HSE gives the Y_Ti–N_O complex in anatase TiO2 a μ_spin(q = +1) of 1 Bohr magnetons and a μ_spin(q = -2) of 0 Bohr magnetons.